Simulation summary

Compound; Symmetry; Method; Result
ZrGeO4; I41/a; PBEsol; "unit cell volume (24 atoms) 249.7 Å³; volume per atom 10.40 Å³"
PbSi₂Ge₃; C222₁; r2SCAN; "unit cell volume 579.3 Å³; number of atoms in the cell 24; volume per atom 24.14 Å³"
Ta₄V₃W intermetallic; P4/mmm; PBEsol; unit cell volume (8 atoms) 125.5 Å³
ZnGeO₂; Pca2₁; r2SCAN; "unit cell volume 228.2 Å³; number of atoms in the cell 16"
cubic Laves phase TaCo₂; -; r2SCANh; unit cell volume (24 atoms) 310.8 Å³
titanium telluride (Ti₇Te); Fm-3m; r2SCAN; "unit cell volume (Z = 4) 558.6 Å³; volume per atom 17.46 Å³"
BaYCuSe3; P21/m; HSE06; "unit cell volume 326.2 Å³; number of atoms in the cell 12"
niobium copper selenide (NbCuSe₂); P6₃mc; r2SCAN; "unit cell volume 150.8 Å³; number of formula units Z 2"